Calculated properties

Formula & Symmetry & Case & Method & Sb isomer shift δ (vs. InSb) [mm/s] & eQV_zz(Sb) [mm/s] & Electric field gradient (EFG) V$_{zz}$ at antimony nuclei [×10²¹ V/m²] & Asymmetry parameter of the electric field gradient at Sb \\
\hline
Ca2Sc2Sb2P & I4/mmm & 121Sb Mössbauer spectrum & r2SCAN+rVV10 & 1.38 & 2.79 & -6.37 & 0.00 \\
orthorhombic FeSbTe & Pmn2$_{1}$ & 121Sb Mössbauer spectrum & r2SCAN & -0.56 & -12.25 & 27.9 & 0.71 \\
Y10Ga3Sb3 & P-62m & 121Sb Mössbauer spectrum & r2SCAN & 1.59 & -4.39 & 10.0 & 0.39 \\
orthorhombic CaHgK$_{2}$Sb$_{2}$ & Ibam & 121Sb Mössbauer spectrum & r2SCAN+rVV10 & 0.56 & 11.34 & -25.9 & 0.44 \\
tetragonal Li$_{3}$S$_{4}$Sb & I-42m & 121Sb Mössbauer spectrum & r2SCAN & 2.70 & -0.08 & 0.187 & 0.00 \\
cubic AlK$_{8}$Sb$_{4}$ & Fd-3m & 121Sb Mössbauer spectrum & r2SCAN+rVV10 & 0.77 & -7.36 & 16.8 & 0.00 \\
SbPO2Cl6 & P21/c & 121Sb Mössbauer spectrum & r2SCAN+rVV10 & 5.58 & 5.22 & -11.9 & 0.42 \\
monoclinic BiPd$_{6}$SbSr$_{2}$ & C2/m & 121Sb Mössbauer spectrum & r2SCAN & 2.24 & -5.04 & 11.5 & 0.46 \\